Calculated properties

NpH4I5 [P1, no. 1] by r²SCAN+rVV10 → magnetic moment 0.0 Bohr magnetons per atom
a-As26Te74 (at.%) by r²SCAN+rVV10 → ρ 5.498 g cm⁻³, elastic modulus (E) 18.894 GPa, average atomic coordination 2.367, average bond distance 2.715 angstrom, formation energy 0.119 eV per atom
RbPaCl6 [R-3m, no. 166] by r²SCAN+rVV10 → hydrostatic pressure coefficient of the energy gap -51.5 meV/GPa, calculated dE_g/d ln V 0.80 eV, calculated rate of change of the minimum vertical gap with the natural logarithm of volume 0.70 eV, bulk modulus −V(∂P/∂V) 15.6 GPa
Tl2Cu2HfS4 [C2/m, no. 12] by r²SCAN → conduction-band effective mass 0.49 m_e
Ca2PdO4 [Pbam], at 300 K by r²SCAN → median group velocity of heat-carrying phonons along the direction of lowest thermal conductivity 2.3 km/s, median lifetime of phonons carrying heat along the worst-conducting direction 7.5 ps
CsNpSnSe3 [P2_1/m, no. 11] by r²SCAN+rVV10 shifted to the HSE06 gap → index of refraction at 589 nm for light polarized 23° from the c-axis 2.49, refractive index at 589 nm in a direction 42° from the a axis 2.88, refractive index along the b axis at 589 nm 3.06
ZnGa3ON3 [P1, no. 1], carbon dopant on a nitrogen site (C_{N}), 1a site (0.49, 0.5, 0.19), in equilibrium with the host's decomposition products by r²SCAN with HSE06 band edges → defect formation energy at mid-gap 2.37 eV
a-HfO2–Al2O3–Y2O3 (81.7 mol% HfO2, 15.4 mol% Al2O3, 3 mol% Y2O3) by r²SCAN with HSE06's shift (remark: a learned potential made the glass) → calculated optical gap E_opt from Tauc extrapolation 5.720 eV, n (λ = 633 nm) 1.995
Er2Ru3Si5 [Ibam, no. 72] by r²SCAN → mean Er Bader volume 14.7 Å3, mean Ru Bader volume 19.3 Å3, mean Si Bader volume 14.5 Å3
BaMn3(PO4)3 [Imma, no. 74] by r²SCAN+U and HSE06 → static dielectric constant 9
HoMnB4 [Pbam, no. 55], double counting: fixed, kelvin: 600 by PBEsol+DMFT at 600 K with a fixed double counting (remark: 4f levels left out) → magnetic-ion contribution to the states at the poorer edge of the DMFT gap (0 if there is no gap or a wide band sets it) 0.00 %
thallium dichromate [P-1, no. 2] by r²SCAN → thallium 6s occupation number per atom 1.9, mean energy of the filled thallium 6s states measured from the valence band edge -2.07 eV, thallium 6p occupation number per atom 0.4, mean energy of the filled thallium 6p states measured from the valence band edge -3.27 eV, chromium 3d occupation number per atom 3.9, mean energy of the filled chromium 3d states measured from the valence band edge -4.02 eV
CaCu4Sn2 [I4/mcm, no. 140] by r²SCAN → unscreened plasma frequency 4.91 eV, rms band velocity at the Fermi level 8.01 ×10⁵ m/s, ρλ 17.3 ×10⁻¹⁶ Ω m², min. plasma freq. 4.77 eV, max. plasma freq. 5.17 eV, ρλ product along the best axis 16.0 ×10⁻¹⁶ Ω m²
columbite-type MgV2O6 [Pbcn], Cl on O's site, site 8d at 0.1 0.4 0.05 by r²SCAN with HSE06 band edges (remark: further charges may be stable) → zero-phonon line for hole capture in charge state 0 2.63 eV, Franck–Condon shift for hole capture at charge 0 0.74 eV, mean phonon energy Eph for capture of a hole by the 0 charge state 80 meV, Huang–Rhys factor (lower bound) for hole capture in the 0 charge state 9.3, classical hole capture barrier (q = 0) 1.20 eV, vertical emission energy for radiative hole capture by the 0 state 1.89 eV
LaPd5Sn [P4/mmm, no. 123] by r²SCAN → L* value 78, CIELAB a* -1, yellowness (b*) 0.00, chroma (C*ab) 1
K2CuF2Br2 [C2/m, no. 12] by HSE → magnetic moment 0.1 Bohr magnetons per atom
Mg2ZrPd2 [Cmmm, no. 65] by r²SCAN → calculated band-gap energy 0.0 eV
Co2NiAl3 [C2/m], -4.5% biaxial strain in the (001) plane by r²SCAN (remark: without LO-TO splitting) → highest phonon wavenumber at q = 0 (without LO–TO splitting) 466 1/cm
orthorhombic Pd3B (010) with a tetragonal NbPd3 (112) overlayer by r²SCAN+rVV10 → ideal work of separation 3.56 J m-2, shortest film–substrate distance 2.64 angstrom, Φ(NbPd3) − Φ(Pd3B) 0.55 eV
Zr2Pt2SnGe [Pm] by r²SCAN shifted to the HSE06 gap → calculated energy difference ΔE (absorption onset minus band gap) 0.72 eV, lowest photon energy with direct absorption coefficient α_dir ≥ 10 μm⁻¹ 2.35 eV, optical absorption coefficient for vertical transitions at a wavelength of 589 nm 0.83 per μm, limiting efficiency of a 0.5-micrometre-thick solar cell based on the direct absorption spectrum 13.9 %
rock-salt SrO [Fm-3m] by HSE → E_form -2.8 eV per atom; vs experiment: formation enthalpy -589.1 kJ/mol (298 K)
WAl5 [P6_322, no. 182] by r²SCAN + SOC (remark: The undoped crystal's own electrons and holes change the coefficient by 10 μV/K or more up to 10²¹ per cm³ at 300 K, up to 10²¹ at 600 K and up to 10²¹ at 900 K, and the second set's often at heavier doping and lower temperature too. Those values, of which some even have their sign reversed, hang on the overlap, and on giving electrons and holes the same relaxation time. HSE06 gives these bands no gap) → intrinsic a-axis thermopower at 300 K 0 μV K⁻¹, intrinsic a-axis thermopower at 600 K 0 μV K⁻¹, intrinsic a-axis thermopower at 900 K -1 μV K⁻¹, thermopower S (undoped, c direction, 300 K) -6 μV K⁻¹, thermopower S (undoped, c direction, 600 K) -11 μV K⁻¹, thermopower S (undoped, c direction, 900 K) -16 μV K⁻¹
V4Mo3Ru [P4/mmm, no. 123] by r²SCAN → reflectance dip wavelength 440 nm, reflectance at the dip 57 %
Ba3Mg2 [P4/mmm, no. 123], (1 0 1) surface plane, thickness t = 8.4 Å by r²SCAN+SOC (remark: doubtful) → density of states within about 0.2 eV of the Fermi energy 1.190 states/eV per atom
CaLa2Pd3 [P4/mmm, no. 123] by r²SCAN → L* value 77, CIELAB a* -2, yellowness (b*) 6, chroma (C*ab) 7
PbSnSe2 [P4/nmm] by HSE → V/N 28 A^3/atom
FeSeS [Pmn2_1, no. 31] by r²SCAN → distance between the nearest iron and sulfur atoms 2.25 angstrom, distance between the nearest iron and selenium atoms 2.34 angstrom
tetragonal ZnSnAs2 (100) with a cubic CuBr (100) overlayer, coincidence cell 3 by r²SCAN+rVV10 → shortest cross-interface distance d_min 2.28 angstrom
ScAlTeO6 [P-31c, no. 163], (10-12) surface plane, terminated by 2 O over 2 O and AlTe, from the bulk band edges by HSE → E_vac − E_CBM 3.6 eV
ZrRhGa5 [P4/mmm] by r²SCAN → interband ε2 averaged over 800–2500 nm 22
Pd2AsSe [P2_1/c, no. 14] by r²SCAN with the coupling to phonons → electronic specific heat coefficient γ calculated with r2SCAN 7.63 mJ/(mol K²)
NaCdI3 [R-3], -2% biaxial strain in the (0001) plane by RS-DDH → calculated band-gap energy 3.8 eV